When Ti2NiB2 [Cmmm] is calculated with DFT-r2SCAN, the interband ε2 (3 eV) is 17 and the interband ε2 (5 eV) is 10. We ran SG4 on Li2Ag2TiS4 [I-42m] and found that its mean electronic relative permittivity is 5.596 and its long-wavelength refractive index (mean over directions) is 2.366.